r2SCAN run on Ba₂Co₁₂Si₇ in #174 finished: E_form = -0.1 eV per atom
r2SCAN+rVV10 run on Ra₅Sb₄Te₃ in #164 finished: E_form = -1.4 eV per atom
r2SCAN+rVV10 run on Rb3NpPu2Te6 in C2/m finished: E_form = -1.4 eV per atom
optB88-vdW run on Ca₂Cd₃Se₄Te in #8 finished: E_form = -1.1 eV per atom
r2SCAN+rVV10 run on Ba₃As₂S₈ in #164 finished: E_form = -1.3 eV per atom
r2SCAN run on Sc₃Mn₄Ge₄ in #71 finished: E_form = -0.6 eV per atom
PET-OMAD-S (machine-learned potential) run on Hf₃PtS₄Te₄ in #10 (remark: doubtful: it includes the strain energy of another functional's geometry) finished: E_form = -0.9 eV per atom
PBEsol run on SrCaZnTeO₆ in #8 finished: E_form = -2.1 eV per atom
PBEsol run on Sc₂In₃AlN₆ in #12 finished: E_form = -0.7 eV per atom
MACE-MPA-0 (machine-learned potential) run on AgHfNbO₅ in #15 finished: E_form = -2.6 eV per atom
r2SCAN run on NbSe4 in P4/mcc finished: E_form = -0.6 eV per atom
r2SCAN+rVV10 run on In₂ZrN₂ in #166 (remark: doubtful: it includes the strain energy of another functional's geometry) finished: E_form = -0.8 eV per atom
r2SCAN0 run on Ru₃Sn₇ in #229 finished: E_form = -0.3 eV per atom
r2SCAN run on TaNb₂Al in #131 finished: E_form = -0.2 eV per atom
r2SCAN run on Ca₂Ir₄GeAs₃ in #115 finished: E_form = -0.7 eV per atom
r2SCAN run on SnPbSi₂CGe₃ in #8 finished: E_form = 0.3 eV per atom